monolayer PtTe2 on Cu(110) by r2SCAN+rVV10 => unrelaxed work of adhesion 1.34 J m-2, out-of-plane spacing between the 2D layer and the electrode 2.40 Å, work function Φ of the contact 4.48 eV
arsenene monolayer supported on NiSi2(111) by r2SCAN+rVV10 (remark: the sheet didn't stay whole) => unrelaxed work of adhesion 1.124 J m-2, out-of-plane spacing between the 2D layer and the electrode 2.547 Å, work function Φ of the contact 4.563 eV, ΔE_vac on adding the sheet -0.184 eV
WSe2 monolayer supported on Ga(010) by r2SCAN+rVV10 => unrelaxed work of adhesion 0.418 J m-2, out-of-plane spacing between the 2D layer and the electrode 3.00 Å, work function Φ of the contact 4.72 eV
WSe2 monolayer supported on Sn(101) by r2SCAN+rVV10 => unrelaxed work of adhesion 0.360 J m-2, out-of-plane spacing between the 2D layer and the electrode 3.191 Å, work function Φ of the contact 4.364 eV, ΔE_vac on adding the sheet 0.071 eV
WSe2 monolayer supported on Rh(111) by r2SCAN+rVV10 => unrelaxed work of adhesion 1.30 J m-2, out-of-plane spacing between the 2D layer and the electrode 2.38 Å, work function Φ of the contact 5.19 eV, ΔE_vac on adding the sheet -0.769 eV
ZrSe2 monolayer supported on In(001) by r2SCAN+rVV10 => unrelaxed work of adhesion 0.495 J m-2, out-of-plane spacing between the 2D layer and the electrode 3.01 Å, work function Φ of the contact 4.08 eV, ΔE_vac on adding the sheet 1.01 eV
HfS2 monolayer supported on Ag(111) by r2SCAN+rVV10 => unrelaxed work of adhesion 0.740 J m-2, out-of-plane spacing between the 2D layer and the electrode 2.559 Å, work function Φ of the contact 4.473 eV, ΔE_vac on adding the sheet 0.554 eV
SnS2 monolayer supported on HfTe2 by r2SCAN+rVV10 => unrelaxed work of adhesion 0.220 J m-2, out-of-plane spacing between the 2D layer and the electrode 3.537 Å, work function Φ of the contact 4.892 eV, ΔE_vac on adding the sheet 0.315 eV
monolayer InSe on As(01-12) by r2SCAN+rVV10 => unrelaxed work of adhesion 0.287 J m-2, out-of-plane spacing between the 2D layer and the electrode 3.33 Å, work function Φ of the contact 4.444 eV, ΔE_vac on adding the sheet 0.040 eV
monolayer α-In2Se3 (tetrahedral In down) on Sc(0001) by r2SCAN+rVV10 (remark: the sheet didn't stay whole) => unrelaxed work of adhesion 6.424 J m-2, out-of-plane spacing between the 2D layer and the electrode 1.641 Å, work function Φ of the contact 3.568 eV, ΔE_vac on adding the sheet 1.760 eV
monolayer SnSe2 on Mo(110) by r2SCAN+rVV10 (remark: the sheet didn't stay whole) => unrelaxed work of adhesion 6.20 J m-2, out-of-plane spacing between the 2D layer and the electrode 1.95 Å, work function Φ of the contact 4.68 eV, ΔE_vac on adding the sheet 0.831 eV
monolayer InSe on Bi(01-12) by r2SCAN+rVV10 => unrelaxed work of adhesion 0.284 J m-2, work function Φ of the contact 4.111 eV, ΔE_vac on adding the sheet 0.138 eV